DFT results

Q: What does r²SCAN give for Al$_{2}$GaIr$_{2}$FeTi$_{3}$ [Amm2]?
A: The energy above hull is 75 meV/atom, the cohesive energy is 5.50 eV/atom, the states at Fermi level is 0.30 per eV per atom, the unenhanced Sommerfeld coefficient is 6.48 mJ/(mol K²), the density is 8.85 g/cm³ and the formation energy with spin-orbit coupling is -0.720 eV/atom.

Q: What does r²SCAN give for SnCuPd$_{4}$ [C2/m]?
A: The energy above hull is 53 meV/atom, the cohesive energy is 4.25 eV/atom, the states at Fermi level is 0.38 per eV per atom, the unenhanced Sommerfeld coefficient is 5.46 mJ/(mol K²), the density is 11.09 g/cm³ and the formation energy with spin-orbit coupling is -0.317 eV/atom.

Task: estimate the r²SCAN result for InAu$_{12}$Cu$_{3}$ [P4/mmm].
Answer: energy above hull 20 meV/atom, cohesive energy 3.49 eV/atom, states at Fermi level 0.31 per eV per atom, unenhanced Sommerfeld coefficient 11.5 mJ/(mol K²), density 16.59 g/cm³ and formation energy with spin-orbit coupling -0.050 eV/atom

Q: What does r²SCAN+rVV10 give for PdSrSb$_{2}$ [Cmcm]?
A: The energy above hull is 18 meV/atom, the cohesive energy is 3.81 eV/atom, the states at Fermi level is 0.36 per eV per atom, the unenhanced Sommerfeld coefficient is 3.36 mJ/(mol K²), the density is 6.83 g/cm³ and the formation energy with spin-orbit coupling is -0.808 eV/atom.

Task: estimate the r²SCAN result for AuSb$_{2}$As [R$\bar{3}$m].
Answer: energy above hull 60 meV/atom, cohesive energy 2.83 eV/atom, states at Fermi level 0.43 per eV per atom, unenhanced Sommerfeld coefficient 4.00 mJ/(mol K²), density 9.07 g/cm³ and formation energy with spin-orbit coupling 0.014 eV/atom

Q: What does r²SCAN give for Y$_{6}$As$_{5}$Se [C2/m]?
A: The energy above hull is 0.0 meV/atom, the cohesive energy is 5.37 eV/atom, the states at Fermi level is 0.17 per eV per atom, the unenhanced Sommerfeld coefficient is 4.7 mJ/(mol K²) and the density is 5.56 g/cm³.

Q: What does r²SCAN give for AuMgSr$_{6}$ [Amm2]?
A: The energy above hull is 67 meV/atom, the cohesive energy is 2.17 eV/atom, the states at Fermi level is 0.87 per eV per atom, the unenhanced Sommerfeld coefficient is 16.40 mJ/(mol K²), the density is 3.35 g/cm³ and the formation energy with spin-orbit coupling is -0.182 eV/atom.

Task: estimate the r²SCAN result for La5AgZn2 [Ibam].
Answer: energy above hull 43 meV/atom, cohesive energy 3.39 eV/atom, states at Fermi level 0.99 per eV per atom, unenhanced Sommerfeld coefficient 18.64 mJ/(mol K²) and density 6.42 g/cm³

Task: estimate the r²SCAN result for Zn$_{2}$PdBa [Cmcm].
Answer: energy above hull 0.0 meV/atom, cohesive energy 2.74 eV/atom, states at Fermi level 0.45 per eV per atom, unenhanced Sommerfeld coefficient 4.24 mJ/(mol K²) and density 6.63 g/cm³

Task: estimate the r²SCAN+rVV10 result for Rb3CaCe3S8 [R-3m].
Answer: energy above hull 48 meV/atom, cohesive energy 4.84 eV/atom, states at Fermi level 0.93 per eV per atom, unenhanced Sommerfeld coefficient 33.0 mJ/(mol K²) and density 3.61 g/cm³

Task: estimate the r²SCAN result for Ni$_{3}$AsSe [Pmc2$_{1}$].
Answer: energy above hull 49 meV/atom, cohesive energy 4.11 eV/atom, states at Fermi level 0.74 per eV per atom, unenhanced Sommerfeld coefficient 8.70 mJ/(mol K²) and density 7.42 g/cm³

Task: estimate the r²SCAN result for Zn$_{5}$Pt$_{2}$Ba$_{5}$ [C2/m].
Answer: energy above hull 59 meV/atom, cohesive energy 2.84 eV/atom, states at Fermi level 0.67 per eV per atom, unenhanced Sommerfeld coefficient 19.1 mJ/(mol K²), density 6.22 g/cm³ and formation energy with spin-orbit coupling -0.420 eV/atom

Q: What does r²SCAN+rVV10 give for ZnSr$_{3}$N [Pm$\bar{3}$m]?
A: The energy above hull is 66 meV/atom, the cohesive energy is 2.90 eV/atom, the states at Fermi level is 0.04 per eV per atom, the unenhanced Sommerfeld coefficient is 0.45 mJ/(mol K²) and the density is 4.00 g/cm³.

Q: What does r²SCAN give for AlGaZnZr [Pmmm]?
A: The energy above hull is 0.0 meV/atom, the cohesive energy is 3.92 eV/atom, the states at Fermi level is 0.22 per eV per atom, the unenhanced Sommerfeld coefficient is 2.08 mJ/(mol K²) and the density is 6.35 g/cm³.

Q: What does r²SCAN give for AuPd$_{2}$Ge$_{4}$ [R$\bar{3}$m]?
A: The energy above hull is 109 meV/atom, the cohesive energy is 4.01 eV/atom, the states at Fermi level is 0.34 per eV per atom, the unenhanced Sommerfeld coefficient is 5.67 mJ/(mol K²), the density is 9.14 g/cm³ and the formation energy with spin-orbit coupling is -0.134 eV/atom.

Task: estimate the r²SCAN result for Ni$_{2}$ScLaSi$_{4}$ [Amm2].
Answer: energy above hull 34 meV/atom, cohesive energy 5.26 eV/atom, states at Fermi level 0.36 per eV per atom, unenhanced Sommerfeld coefficient 6.88 mJ/(mol K²) and density 5.24 g/cm³

Task: estimate the r²SCAN+rVV10 result for Sn$_{2}$LaSb$_{2}$ [Cmcm].
Answer: energy above hull 87 meV/atom, cohesive energy 3.89 eV/atom, states at Fermi level 0.32 per eV per atom, unenhanced Sommerfeld coefficient 3.80 mJ/(mol K²), density 6.97 g/cm³ and formation energy with spin-orbit coupling -0.540 eV/atom

Task: estimate the r²SCAN result for Pb$_{2}$Au$_{2}$Rb [C2/m].
Answer: energy above hull 0.0 meV/atom, cohesive energy 2.91 eV/atom, states at Fermi level 0.32 per eV per atom, unenhanced Sommerfeld coefficient 3.75 mJ/(mol K²), density 9.60 g/cm³ and formation energy with spin-orbit coupling -0.253 eV/atom

Q: What does r²SCAN give for InRh$_{5}$YAs$_{2}$ [P4/mmm]?
A: The energy above hull is 53 meV/atom, the cohesive energy is 5.08 eV/atom, the states at Fermi level is 0.54 per eV per atom, the unenhanced Sommerfeld coefficient is 11.43 mJ/(mol K²) and the density is 9.75 g/cm³.

Task: estimate the r²SCAN result for Ir$_{6}$ZrSc$_{5}$ [Immm].
Answer: energy above hull 16 meV/atom, cohesive energy 6.79 eV/atom, states at Fermi level 0.53 per eV per atom, unenhanced Sommerfeld coefficient 14.9 mJ/(mol K²), density 12.06 g/cm³ and formation energy with spin-orbit coupling -1.063 eV/atom

Task: estimate the r²SCAN result for Ir$_{2}$Rh$_{3}$Mo$_{4}$ [C2/m].
Answer: energy above hull 74 meV/atom, cohesive energy 6.10 eV/atom, states at Fermi level 0.67 per eV per atom, unenhanced Sommerfeld coefficient 14.22 mJ/(mol K²), density 13.65 g/cm³ and formation energy with spin-orbit coupling -0.207 eV/atom

Task: estimate the r²SCAN result for Nb3S5 [P1].
Answer: energy above hull 0.0 meV/atom, cohesive energy 5.57 eV/atom, states at Fermi level 0.06 per eV per atom, unenhanced Sommerfeld coefficient 1.04 mJ/(mol K²) and density 4.95 g/cm³

Task: estimate the r²SCAN result for Ru$_{4}$VSc$_{3}$ [R$\bar{3}$m].
Answer: energy above hull 5 meV/atom, cohesive energy 5.79 eV/atom, states at Fermi level 0.48 per eV per atom, unenhanced Sommerfeld coefficient 9.12 mJ/(mol K²) and density 7.93 g/cm³

Task: estimate the r²SCAN result for PdY$_{3}$Si$_{3}$ [Imm2].
Answer: energy above hull 62 meV/atom, cohesive energy 5.26 eV/atom, states at Fermi level 0.62 per eV per atom, unenhanced Sommerfeld coefficient 10.22 mJ/(mol K²) and density 5.11 g/cm³